Computed values

Crystal & Space group & Case & Theory & Remark & Result \\
\hline
Ru2Ga3 & I4/mmm & - & HISS & - & mean atomic volume 13.5 A^3/atom \\
MgNb2Ni3 & P4/mmm & (001) in-plane biaxial strain of +1.6%, no out-of-plane cell relaxation & PBEsol+SOC & - & calculated band gap 0.00 eV \\
potassium magnesium trichloride (KMgCl3) & P4/mbm & - & hybrid DFT (HSE06) & - & calculated smallest direct gap 6.31 eV; calculated Eg (with SOC) 5.98 eV \\
HfO3Sn & R3m & - & DFT (PBEsol) & - & hole effective mass (harmonic mean over directions) 0.907 m_e; isotropic shear modulus μ (Hill approximation) 54.09 GPa; VRH-averaged elastic modulus E 142.3 GPa; highest phonon frequency at q = 0 for the cell used in the calculation 792.0 cm-1; Poisson's ratio (Voigt–Reuss–Hill average) 0.316; speed of sound (longitudinal, polycrystalline) 4.990 km s⁻¹ \\
AuZn & P213 & - & DFT (r2SCAN) & - & g(EF) 0.27 per eV per atom \\
AsCd2Sb3Sn2 & C2 & electron transport & r2SCAN+SOC & The undoped crystal's own electrons and holes change the coefficient by 10 μV/K or more up to 10¹⁸ per cm³ at 300 K, up to 10¹⁸ at 600 K and up to 10¹⁹ at 900 K, and the second set's often at heavier doping and lower temperature too. Those values hang on the gap, and on giving electrons and holes the same relaxation time. r2SCAN usually makes a gap too narrow. HSE06 gives these bands a gap of 0.04 eV & thermoelectric power at room temperature and a carrier density of 1e+18 cm⁻³ -94 μV K⁻¹; thermoelectric power at room temperature and a carrier density of 1e+19 cm⁻³ -67 μV K⁻¹; thermoelectric power at room temperature and a carrier density of 1e+20 cm⁻³ -56 μV K⁻¹ \\
L11 NiCu & R-3m & - & DFT (r2SCAN) & - & Cu quadrupolar coupling magnitude 1.42 MHz; maximum copper nuclear quadrupole resonance (NQR) frequency 0.711 MHz \\
CsNaSe & P4/nmm & mobile holes (h⁺) & r2SCAN+SOC & - & max. power factor/τ (T = 300 K) 3.7 ×10¹⁰ W/(m K² s); max. power factor/τ (T = 600 K) 11 ×10¹⁰ W/(m K² s); max. power factor/τ (T = 900 K) 18 ×10¹⁰ W/(m K² s) \\
MgZn7O8 & Cm & - & DFT (r2SCAN) & - & average phonon frequency of the Mg atoms 358 cm-1; average phonon frequency of the Zn atoms 185 cm-1; average phonon frequency of the O atoms 451 cm-1 \\
ordered K0.8Na0.2At & R-3m & (11-20)-oriented surface, 5.0 Å thick & r2SCAN+rVV10 & - & CBM depth below vacuum 1.90 eV \\
BaF4Pd & I4/mcm & mobile holes (h⁺) & HSE06+SOC & The holes are so heavy that they may hop rather than move in bands, which the calculation assumes & max. power factor/τ (T = 300 K) 6.4 ×10¹⁰ W/(m K² s); max. power factor/τ (T = 600 K) 4.1 ×10¹⁰ W/(m K² s); max. power factor/τ (T = 900 K) 2.9 ×10¹⁰ W/(m K² s) \\
LaPdAu & P-62m & - & DFT (r2SCAN) & - & La-5d N(EF) per eV per La atom 0.74; La-4f N(EF) per eV per La atom 0.076; Pd-4d N(EF) per eV per Pd atom 0.10; Au-5d N(EF) per eV per Au atom 0.056 \\
Br6CoHf & P-31c & - & r2SCAN+U+rVV10 & - & highest spin moment in any atom-centred sphere 2.67 μ_B \\
Hf6Rh5Zn & Immm & - & DFT (r2SCAN) & - & real part of the dielectric constant at a wavelength of 633 nm -4.9; imaginary part of the relative permittivity at 633 nm 11 \\
MgO12Sr4V3 & I4/mmm & - & r2SCAN+U & - & highest spin moment in any atom-centred sphere 0.71 μ_B \\
CoSiTi & Pnma & double counting: fixed, bands: pbesol, kelvin: 600 & PBEsol+DMFT at 600 K with a fixed double counting & - & magnetic-ion character at the poorer band edge in DMFT, set to 0 if gapless or if a wide band determines the gap 0.00 % \\